* Ca3VO4 (space group I4/mmm), neutral V vacancy, V-rich: r2SCAN+U ΔE_f 0.51 eV